formula & symmetry & functional & remark & total magnetic moment [μB per formula unit] \\
\hline
cubic Zr$_{4}$Sb$_{3}$ & I$\bar{4}$3d & r²SCAN+rVV10 & - & 0.00 \\
orthorhombic Ca$_{3}$Fe$_{2}$O$_{7}$ & Cmc2$_{1}$ & r2SCAN meta-GGA & the magnetic order is undecided & 0.00 \\
Li2TiGeO5 & P-1 & r2SCAN meta-GGA & - & 0.00 \\
AuScTe3 & P1 & r²SCAN+rVV10 & - & 0.00 \\
CsPdAs & Immm & r2SCAN meta-GGA & - & 0.00 \\
orthorhombic CaCu$_{2}$SiS$_{4}$ & Pmn2$_{1}$ & r2SCAN meta-GGA & - & 0.00 \\
CrOCl & Pmmn & RPBE & it relaxed far from the starting structure & 3.0 \\
orthorhombic Sr$_{2}$LaTa$_{3}$O$_{11}$ & Immm & HSE06 hybrid DFT & - & 0.00 \\
YCuZnAs2 & P3m1 & HSE06 hybrid DFT & - & 0.00 \\
Y2Si2O7 & P21/m & r2SCAN meta-GGA & - & 0.00 \\
RaPbO3 & Pm-3m & r²SCAN+rVV10 & - & 0.00 \\
monoclinic GdNiC$_{2}$ & Cc & r2SCAN meta-GGA & - & 0.00 \\
ThHgSn4 & P4/mmm & r²SCAN+rVV10 & - & 0.00 \\
monoclinic Ag$_{2}$PbMnBr$_{8}$ & P2/m & r²SCAN+U+rVV10 & - & 3.27 \\
tetragonal Fe$_{3}$Pd$_{4}$Cu & I4/mmm & r2SCAN meta-GGA & - & 11.10 \\
orthorhombic EuNiCu & Imma & r2SCAN meta-GGA & - & 7.06 \\